Calculated properties

## Pm-3m TbZn(110) on Pnma SnS(100)
r2SCAN+rVV10 results
remark: this method failed a lab check: work of separation
interfacial work of separation: 1.70 J/m^2

## bixbyite indium(III) oxide (No. 206), pair made of a substitutional Mo impurity at the In site and a substitutional C impurity at the O site (MoIn–CO)
r2SCAN results
remark: a level of C_O–Mo_In may be missing
trap level Et − Ev (3+/+): 1.03 eV

## SnZr4MgC2 (No. 187)
r2SCAN results
n(Zr 4d) per atom summed over filled states: 3.0
EF-referenced center of mass of the occupied Zr 4d partial DOS: -2.35 eV
n(Sn 5s) per atom summed over filled states: 1.4
EF-referenced center of mass of the occupied Sn 5s partial DOS: -7.57 eV
n(Sn 5p) per atom summed over filled states: 2.8
EF-referenced center of mass of the occupied Sn 5p partial DOS: -2.94 eV

## Au3InSnBi (R3)
PET-OMAD-S (machine-learned potential) results
ΔHf: -0.07 eV/atom

## Sr2In2O5 (C2/m), electrons
HSE06 + spin-orbit coupling results
900 K Seebeck coefficient when doped to 1e+18 carriers per cubic centimeter: -481 μV K⁻¹
900 K Seebeck coefficient when doped to 1e+19 carriers per cubic centimeter: -286 μV K⁻¹
900 K Seebeck coefficient when doped to 1e+20 carriers per cubic centimeter: -117 μV K⁻¹

## ZnBa2Se3 (No. 62)
r2SCAN results
ΔHf: -1.88 eV/atom

## C10H8AgN3O2 (No. 13), hole transport
r2SCAN + spin-orbit coupling results
remark: The undoped crystal's own electrons and holes change the coefficient by 10 μV/K or more up to 10¹⁹ per cm³ at 900 K, and the second set's often at heavier doping and lower temperature too. Those values hang on the gap, and on giving electrons and holes the same relaxation time. r2SCAN usually makes a gap too narrow. HSE06 gives these bands a gap of 2.16 eV
300 K Seebeck coefficient when doped to 1e+18 carriers per cubic centimeter: 681 μV K⁻¹
300 K Seebeck coefficient when doped to 1e+19 carriers per cubic centimeter: 482 μV K⁻¹
300 K Seebeck coefficient when doped to 1e+20 carriers per cubic centimeter: 286 μV K⁻¹
300 K Seebeck coefficient when doped to 1e+21 carriers per cubic centimeter: 103 μV K⁻¹

## Al5Cu4Mn (No. 123), ε_biax = -1.5% in the (100) plane
PBEsol results
electron spin polarization in an energy window around EF: -38.89 %
largest local spin magnetic moment μ_spin: 1.067 μ_B
mean in-plane stress σ∥ (positive = tensile): -2.206 GPa